Calculated properties

With r2SCAN+rVV10, we obtain for Rb3HoSc2S6 in C2/m a unit cell volume of 596.4 Å³, a number of atoms in the cell of 24 and a volume per atom of 24.85 Å³.
Calculations on SnSi7 in C2/m with GFN1-xTB (tight binding) yield a unit cell volume of 734.0 Å³, a number of formula units Z of 4 and a volume per atom of 22.94 Å³.
With r²SCAN, we obtain for YIr₃B₂ in P6/mmm, #191 a unit cell volume (6 atoms) of 80.18 Å³.
Calculations on Nb₂SnB₂ in Immm, #71 with r²SCAN yield a cell volume V of 285.0 Å³ and a number of atoms in the cell of 20.
Calculations on Y₃Co₂Ge₄ in C2/m, #12 with r²SCAN yield a cell volume V (18 atoms) of 338.8 Å³ and a volume per atom of 18.82 Å³.
With r²SCAN, we obtain for CuBO3 in R-3c a unit cell volume (hexagonal axes) of 254.7 Å³ and a number of atoms in the cell of 30.
With optB86b-vdW, we obtain for Pd₂Si in R3̄m, #166 a unit cell volume (hexagonal axes, 18 atoms) of 267.9 Å³ and a volume per atom of 14.88 Å³.
Calculations on GaAlP₂ in R3m, #160 with LDA yield a unit cell volume (hexagonal axes) of 238.4 Å³ and a number of atoms in the cell of 12.
With r²SCAN, we obtain for Hf₅Co₆Al in Immm, #71 a volume of the unit cell (Z = 2) of 365.0 Å³ and a volume per atom of 15.21 Å³.
Calculations on Mg3WAu12 in P4/mmm with EAM (force field) yield a cell volume of 282.4 Å³ and a number of formula units Z of 1.
Calculations on NaLuTe₂ in P3̄m1, #164 with PBEsol yield a cell volume (Z = 1) of 119.7 Å³.
With r²SCAN, we obtain for LaIrGe in P2₁3, #198 a unit-cell volume of 275.6 Å³ and a number of atoms in the cell of 12.
Calculations on zinc-blende GaP with LDA yield a cell volume (Z = 4) of 157.7 Å³.
Calculations on SrIrRh in Imma, #74 with PBEsol yield a unit cell volume (12 atoms) of 222.1 Å³.
Calculations on Ti4PdAu in Cmmm with HISS yield a conventional cell volume of 195.5 Å³ and a number of formula units Z of 2.
With PET-OMat-S (machine-learned potential), we obtain for ZrNi₂Si₂ in I4/mmm, #139 a cell volume of 137.6 Å³, a number of atoms in the cell of 10 and a volume per atom of 13.76 Å³.
Calculations on Pb2ZnTeO6 in R-3 with r²SCAN yield a cell volume V (hexagonal axes, Z = 3) of 386.4 Å³ and a volume per atom of 12.88 Å³.
Calculations on TaNb in Pm3̄m, #221 with MACE-MPA-0 (machine-learned potential) yield a unit cell volume (2 atoms) of 36.54 Å³ and a volume per atom of 18.27 Å³.
Calculations on Cs2ZrBr4Cl2 in C2/m with r2SCAN+rVV10 yield a cell volume of 596.0 Å³ and a number of formula units Z of 2.
With r²SCAN, we obtain for Cs2LiLaAs2 in Ibam a unit cell volume of 875.8 Å³ and a number of atoms in the cell of 24.
Calculations on Mg₅S₄Te in I4̄m2, #119 with PBEsol yield a unit cell volume (20 atoms) of 488.6 Å³.
With MS1, we obtain for Ba3GeO5 in P-43m a volume of the conventional unit cell of 173.9 Å³ and a number of atoms in the cell of 9.
With r2SCAN+rVV10, we obtain for B₄C in P1̄, #2 a unit cell volume (Z = 6) of 216.0 Å³.
With LDA, we obtain for Ti₂IrSi₂ in P4/mbm, #127 a unit cell volume of 141.2 Å³ and a number of formula units Z of 2.